According to GFN1-xTB (tight binding), Ga2AlAs3 (P3m1) has a unit cell volume of 139.3 Å³ and a number of formula units Z of 1.
According to DFT (PBEsol), ZrTiSi2 (Pmn2_1) has a volume of the conventional unit cell of 127.4 Å³ and a number of formula units Z of 2.
At the DFT (PBE) level, Zr2HgN2 (P4mm) shows a cell volume of 99.37 Å³ and a number of formula units Z of 1.
According to PET-OMat-S (machine-learned potential), NbWNiAl3 (R3m) has a cell volume V (hexagonal axes, 18 atoms) of 260.0 Å³ and a volume per atom of 14.45 Å³.